crystal	space group	method	remark	M_tot [μB per formula unit]
La2InN	Cmcm	GGA-PBEsol	-	0.00
TiWCoCu	Pm, No. 6	BEEF-vdW	doubtful	0.29
Mg3HfTiMnN6	C2, No. 5	GGA-PBEsol	another spin order may be lower	3.0
MgTe2O5	P42/nbc, No. 133	HSEsol	-	0.00
GdFeSi	P4/nmm, No. 129	GGA-PBE	-	0.00
PuHfF7	P21, No. 4	r2SCAN+U	-	5.00
CoPtCu5	R3m, No. 160	GGA-PBEsol	another spin order may be lower	1.53
LuNbO4	C2/m	r2SCAN meta-GGA	-	0.00
InSnCrCl6	P3, No. 143	DFT-LDA	another spin order may be lower	3.00
rhombohedral GeSe	R3m	r2SCAN+D4	-	0.00
Ti3C2 MXene	P63/mmc	r2SCAN meta-GGA	-	0.00
Ni3S2	R32	vdW-DF-cx	-	0.00
Fe2Co2Cu5Au3	Cm, No. 8	r2SCAN meta-GGA	another spin order may be lower	9.95
W2NiC2	Imm2, No. 44	r2SCAN meta-GGA	the magnetic order is undecided	0.61
ScHf3N4	P-3m1	r2SCAN meta-GGA	-	0.00
CrTi2HfN4	R3m, No. 160	vdW-DF	another spin order may be lower	2.10